Simulation summary

- Mg2Cd3SeTe4 (R3m, no. 160), biaxially strained by +1.6% in the (10-10) plane: r2SCAN lowest q = 0 optical phonon frequency ν_opt (minus sign if imaginary) 22.41 1/cm
- ZrNiAgAl (P-3m1, no. 164): PBEsol lowest q = 0 optical phonon frequency ν_opt (minus sign if imaginary) 102.2 1/cm, ab-plane electron-phonon resistivity at 300 K 29.24 μΩ-cm, ρ_ph(300 K) along c 71.68 μΩ-cm, electron-phonon mass enhancement parameter λ 0.327, mean free path of electrons at 300 K 5.642 nm